{"compound": "ScBiO3", "space_group": "Pnma", "method": "DFT-r2SCAN", "energy above the hull (EAH) [meV atom⁻¹]": 25, "atomization energy per atom [eV per atom]": 5.51, "crystal density [g cm⁻³]": 7.28, "energy of formation including the spin-orbit interaction [eV per atom]": -2.459}
{"compound": "GaTi3C2", "space_group": "P6_3/mmc", "system": "(10-10) face, TiC-terminated, with TiC beneath", "method": "DFT-r2SCAN", "electron work function [eV]": 4.14}
{"compound": "PtRhNi", "space_group": "Cm", "method": "DFT-r2SCAN", "g(E_F) [per eV per atom]": 1.14}
{"compound": "PbTe2", "space_group": "I4/mcm", "system": "(112) face", "method": "DFT-PBEsol", "specific surface energy [J m-2]": 0.24}
{"compound": "2-MnP4", "space_group": "P-1", "system": "-1% biaxial strain in the (010) plane", "method": "DFT-r2SCAN", "strain energy E_s [meV atom⁻¹]": 3.700, "⟨σ_∥⟩ (tension positive) [GPa]": -4.184}
{"compound": "Al(110) on top of BiCuS2(100), fit 3", "method": "r2SCAN+rVV10 with HSE06 band edges", "remark": "this method failed a lab check: a barrier's change between two metals on one substrate", "Schottky barrier height for electrons [eV]": 0.444, "Schottky barrier height for holes [eV]": 0.758}
{"compound": "Al2Ga3As3P2", "space_group": "Cm", "system": "under +0.75% shear between [001] and [010]", "method": "MACE-MPA-0 (machine-learned potential)", "min. optical phonon freq. at Γ (imag. as negative) [1/cm]": 71.07}
{"compound": "greenockite (CdS)", "method": "r2SCAN+rVV10 and r2SCAN", "dimensionless Fröhlich coupling strength for electrons": 0.538, "electron polaron binding energy E_p [meV]": 20, "electron polaron effective mass [mₑ]": 0.17, "hole Fröhlich coupling constant": 1.26, "hole polaron binding energy [meV]": 47, "m* (hole polaron) [mₑ]": 1.3}